1. NaYTiO4 (P4/nmm, #129): r2SCAN+rVV10 cell volume V 177.4 Å³, number of atoms in the cell 14
2. Zr3Ag (Pm-3m): PET-OMat-S (machine-learned potential) cell volume V (4 atoms) 85.80 Å³
3. Ni2Pd3 (P-3m1, #164): r2SCAN cell volume V (5 atoms) 67.55 Å³
4. Cd6MgZnS6Se2 (Fmm2): PBEsol cell volume V (64 atoms) 1570 Å³
5. MgSc2Pd3 (P4/mmm, #123): r2SCAN cell volume V 103.3 Å³, number of formula units Z 1
6. KNaCa2Br6 (R3): LDA cell volume V (hexagonal axes, 30 atoms) 917.1 Å³
7. Pt5InP (P4/mmm): PBE cell volume V (7 atoms) 112.9 Å³
8. Pt2GeSn (Fdd2): MACE-MPA-0 (machine-learned potential) cell volume V 1215 Å³, number of formula units Z 16, volume per atom 18.98 Å³